Within r²SCAN+rVV10, ZnGaSnSb3 in C2221, No. 20 is found to have a unit cell volume of 724.1 Å³ and a number of atoms in the cell of 24.
Pd4Hg5Sb in Cmmm, No. 65 was studied in DFT (r2SCAN), where its unit cell volume equals 380.4 Å³ and its number of formula units Z equals 2.
Within PET-MAD-S 1.6+D3(BJ) (machine-learned potential), In2SeS in P63mc, No. 186 is found to have a unit cell volume (8 atoms) of 222.7 Å³.
Ca7LaRu in Cmcm, No. 63 was studied in DFT (r2SCAN), where its unit cell volume (36 atoms) equals 1407 Å³.
Within DFT (r2SCAN), Re2Ga3Ge3 in Cmmm is found to have a unit cell volume of 584.3 Å³, a number of formula units Z of 4 and a volume per atom of 18.26 Å³.
Zn2TiSe4 in I-42m, No. 121 was studied in HSE06+D3, where its unit cell volume (Z = 2) equals 339.5 Å³ and its volume per atom equals 24.25 Å³.
Within SevenNet-l3i5 (machine-learned potential), Mg2SnO3 in Immm is found to have a unit cell volume of 143.7 Å³, a number of formula units Z of 2 and a volume per atom of 11.98 Å³.
elpasolite Cs2NaYBr6 in Fm-3m, No. 225 was studied in PET-OMAD-S+D3(BJ) (machine-learned potential), where its unit cell volume equals 1337 Å³ and its number of formula units Z equals 4.
Within DFT (r2SCAN), Cd5S4Se in I-4 is found to have a unit cell volume of 520.7 Å³ and a number of formula units Z of 2.
Sr2CuO2Br in R-3m, No. 166 was studied in hybrid DFT (HSE06), where its unit cell volume (hexagonal axes, Z = 3) equals 403.0 Å³ and its volume per atom equals 22.39 Å³.
Within DFT-PBEsol, K2MgC2O6 in R-3m, No. 166 is found to have a unit cell volume (hexagonal axes, 33 atoms) of 395.7 Å³ and a volume per atom of 11.99 Å³.
Within DFT (LDA), KTaO3 in Pm-3m is found to have a unit cell volume of 61.53 Å³, a number of formula units Z of 1 and a volume per atom of 12.31 Å³.